First-principles data

r2SCAN+U predicts that cubic perovskite AgNiF3 (Pm-3m) has a shear elastic modulus of 36.8 GPa, a Young's modulus of 98.6 GPa, a Poisson's ratio of 0.34, a calculated density of 6.03 g/cc, a bulk modulus of 103 GPa and a universal anisotropy factor AU of 1.2.
DFT (r2SCAN) predicts that a PbBrF(112) slab (Pnma, No. 62) has a surface energy γ of 0.27 J m⁻².
DFT (r2SCAN) gives Mg5RhCu4 (P4/mmm) a unit-cell edge length a of 3.120 Å and a c of 15.53 Å.
r2SCAN+rVV10 predicts that NaLiV2Mo2O12 (R3, No. 146) has a shear elastic modulus of 23 GPa and a Young's modulus of 63 GPa.
hybrid DFT (HSE06) gives Na3Ag3Sb2 (R-3m) a volume of 26.5 Å3/atom.
rVV10 gives 3R-NbSe2 (R3m, No. 160) (-1.5% axial strain along [11-20] at fixed cross-section) a softest optical mode frequency at q = 0 (negative if unstable) of 124.3 cm⁻¹.
r2SCAN+rVV10 gives non-crystalline Zn-Ge-Ga-O (cation ratio Zn:Ge:Ga = 65:23:12) (remark: a learned potential made the glass) a mass density (ρ) of 5.121 g/cc, a Young's modulus of 83.845 GPa, an avg. CN of cations of 4.238, an average bond length of 1.925 Å and a formation energy per atom of -1.683 eV per atom.
DFT (r2SCAN) gives Y2ZrN3 (P-3m1, No. 164) a volume of 13.6 Å3/atom.